DFT results

compound; symmetry; theory; result
monoclinic Cu2GeSTe2; Cc; r2SCAN+rVV10; "volume of the conventional unit cell 562.1 Å³; number of atoms in the cell 24"
trigonal RuW2; P-3m1; DFT-r2SCAN; volume of the conventional unit cell (3 atoms) 46.02 Å³
hexagonal N4Si2W; P63/mmc; DFT-r2SCAN; "volume of the conventional unit cell 146.6 Å³; number of atoms in the cell 14"
tetragonal Ga2RhV5; P-4m2; DFT-r2SCAN; volume of the conventional unit cell (8 atoms) 107.1 Å³
AgBe3ScS5; P3m1; DFT-r2SCAN; "volume of the conventional unit cell (10 atoms) 168.8 Å³; volume per atom 16.88 Å³"
BaAl2O4; P6322; DFT-r2SCAN; "volume of the conventional unit cell 208.6 Å³; number of formula units Z 2"
monoclinic H6OSi2; P21; r2SCAN+D4; "volume of the conventional unit cell 217.6 Å³; number of formula units Z 2; volume per atom 12.09 Å³"
rhombohedral BN2Sc; R-3m; DFT-PBE; "volume of the conventional unit cell (hexagonal axes) 202.6 Å³; number of formula units Z 6; volume per atom 8.443 Å³"
cubic MgO8Rh4Zn; F-43m; SevenNet-0+D3(BJ) (machine-learned potential); "volume of the conventional unit cell 635.0 Å³; number of formula units Z 4"
cubic C5Si3; P-43m; DFT-PBE; volume of the conventional unit cell (8 atoms) 74.20 Å³
B1 InP; -; DFT-PBEsol; "volume of the conventional unit cell 162.5 Å³; number of atoms in the cell 8"
orthorhombic CsLi5S3; Cmcm; DFT-r2SCAN; "volume of the conventional unit cell 662.0 Å³; number of formula units Z 4"
SrCo2Ge2; Fmmm; DFT-HSE06; "volume of the conventional unit cell (Z = 4) 344.9 Å³; volume per atom 17.24 Å³"
monoclinic S5Se3Sn4; Pm; PBE+D3(BJ); "volume of the conventional unit cell 284.3 Å³; number of formula units Z 1"
monoclinic O6Sr2TiZr; C2/m; DFT-r2SCAN; "volume of the conventional unit cell 259.2 Å³; number of atoms in the cell 20"
alpha-P4S3; -; PET-OMat (a learned potential that was trained on PBE), at its own relaxed structure and not DFT's; "volume of the conventional unit cell 1844 Å³; number of formula units Z 8; volume per atom 32.93 Å³"